| crystal | symmetry | theory | volume of the unit cell (24 atoms) [Å³] |
|---|---|---|---|
| PdPtS4 | Pca21 | r2SCAN | 410.4 |